Simulation summary

We ran GGA-PBEsol on Fe3Rh3AsP2 (space group Pm) (remark: another spin order may be lower) and found that its net magnetic moment is 6.24 μB/formula unit.

When Sc10Pt4Cu3Ag3Sn6Sb4 (space group P2) is calculated with r²SCAN, the magnetic moment per formula unit is 0.00 μB.

We ran GGA-PBEsol on Co2Pb3 (space group P-4c2) (remark: doubtful; another spin order may be lower) and found that its total spin moment is 1.43 μB per formula unit.

When Ba3FeTiN4 (space group P-42m) is calculated with r²SCAN, the total spin moment per formula unit is 0.00 μB.

We ran vdW-DF2 on C38-type MnAlGe and found that its total magnetic moment per formula unit is 1.98 μB.

We ran r2SCAN+rVV10 on InP2S6 (space group R3) and found that its total spin moment per formula unit is 0.9 μB.

We ran r²SCAN on Mn4Ni2In (space group P4/mmm) and found that its net moment is 0.00 μB/formula unit.

We ran GGA-PBEsol on Fe4Co (space group I4/m) and found that its magnetic moment is 11.42 μB/formula unit.

We ran r2SCAN+rVV10 on RbTl2BiSe3 (space group P213) and found that its magnetic moment per formula unit is 0.00 μB.

When MnGeS4 (space group C2/m) is calculated with r²SCAN (remark: other calculations of this phase find no net moment), the magnetic moment per formula unit is 2.93 μB.

We ran r2SCAN+rVV10 on Th2Se5 (space group Pbcn) and found that its magnetic moment is 0.00 μB/formula unit.

When Nb2Mo4C5 (space group C2/m) is calculated with r²SCAN, the magnetic moment per formula unit is 0.00 μB.